Calculated properties

When trigonal Ir₂Ga₃ [P3̄m1, #164] is calculated with DFT-r2SCAN (remark: metallic, and in good metals electrons carry most of the heat), the bulk over shear modulus is 3.29, the longitudinal sound speed is 4.59 km/s, the transverse sound speed is 2.13 km/s, the mean sound speed is 2.40 km/s, the Debye temperature is 286 K and the minimum lattice thermal conductivity is 0.79 W/(m K).
When CoCuGe [P4/nmm] is calculated with DFT-r2SCAN, the states at the Fermi level per eV per atom of its element (Co 3d) is 0.56, the states at the Fermi level per eV per atom of its element (Cu 3d) is 0.093, the states at the Fermi level per eV per atom of its element (Ge 4s) is 0.033 and the states at the Fermi level per eV per atom of its element (Ge 4p) is 0.19.